Calculated properties

formula	symmetry	functional	result	measured
Sr3Mg2In3	Immm, orthorhombic	r2SCAN	ΔE_hull 103 meV/atom; E_coh 2.36 eV per atom; N(E_F) 0.40 per eV per atom; band-structure Sommerfeld coefficient γ_band 7.60 mJ/(mol K²); crystallographic density D_x 4.53 g cm⁻³	-
Y6ZnAl	I4/mmm	r2SCAN	ΔE_hull 43 meV/atom; E_coh 3.91 eV per atom; N(E_F) 0.70 per eV per atom; band-structure Sommerfeld coefficient γ_band 13.12 mJ/(mol K²); crystallographic density D_x 4.54 g cm⁻³	-
CsCe2S6	Immm, orthorhombic	r2SCAN+rVV10	ΔE_hull 15 meV/atom; E_coh 4.81 eV per atom; N(E_F) 0.53 per eV per atom; band-structure Sommerfeld coefficient γ_band 11.16 mJ/(mol K²); crystallographic density D_x 3.91 g cm⁻³	-
UMn4Al8	I4/mmm, tetragonal	r2SCAN	ΔE_hull 0.0 meV/atom; E_coh 3.93 eV per atom; N(E_F) 0.44 per eV per atom; band-structure Sommerfeld coefficient γ_band 13.4 mJ/(mol K²); crystallographic density D_x 5.52 g cm⁻³; formation energy with SOC -0.308 eV per atom	density = 5.6 g/cm³ (ThMn12 type, X-ray density)
Ca2Cu4Si3P	P4mm, tetragonal	r2SCAN	ΔE_hull 15 meV/atom; E_coh 4.23 eV per atom; N(E_F) 0.26 per eV per atom; band-structure Sommerfeld coefficient γ_band 6.2 mJ/(mol K²); crystallographic density D_x 4.72 g cm⁻³	-
Pd5Cu2Au	I4/mmm	r2SCAN	ΔE_hull 19 meV/atom; E_coh 4.03 eV per atom; N(E_F) 0.78 per eV per atom; band-structure Sommerfeld coefficient γ_band 14.72 mJ/(mol K²); crystallographic density D_x 12.29 g cm⁻³; formation energy with SOC -0.075 eV per atom	-
CoIr6B3	P2_1/m, monoclinic	r2SCAN	ΔE_hull 24 meV/atom; E_coh 6.76 eV per atom; N(E_F) 0.42 per eV per atom; band-structure Sommerfeld coefficient γ_band 9.9 mJ/(mol K²); crystallographic density D_x 17.19 g cm⁻³; formation energy with SOC -0.142 eV per atom	-
Ni5InP	P4/mmm	r2SCAN	ΔE_hull 0.0 meV/atom; E_coh 4.48 eV per atom; N(E_F) 0.20 per eV per atom; band-structure Sommerfeld coefficient γ_band 3.29 mJ/(mol K²); crystallographic density D_x 8.59 g cm⁻³	-
SrPtZnAl2	I4mm, tetragonal	r2SCAN	ΔE_hull 63 meV/atom; E_coh 3.92 eV per atom; N(E_F) 0.54 per eV per atom; band-structure Sommerfeld coefficient γ_band 6.35 mJ/(mol K²); crystallographic density D_x 6.59 g cm⁻³; formation energy with SOC -0.681 eV per atom	-
La5FeZn2	Pbam, orthorhombic	r2SCAN	ΔE_hull 103 meV/atom; E_coh 3.49 eV per atom; N(E_F) 0.79 per eV per atom; band-structure Sommerfeld coefficient γ_band 14.88 mJ/(mol K²); crystallographic density D_x 6.40 g cm⁻³	-
ScCo2AlC	Cmcm, orthorhombic	r2SCAN	ΔE_hull 170 meV/atom; E_coh 5.24 eV per atom; N(E_F) 0.56 per eV per atom; band-structure Sommerfeld coefficient γ_band 6.55 mJ/(mol K²); crystallographic density D_x 5.35 g cm⁻³	-
Yb2MgIrO6	R-3, rhombohedral	r2SCAN	ΔE_hull 109 meV/atom; E_coh 5.51 eV per atom; N(E_F) 0.44 per eV per atom; band-structure Sommerfeld coefficient γ_band 10.4 mJ/(mol K²); crystallographic density D_x 9.44 g cm⁻³; formation energy with SOC -2.554 eV per atom	-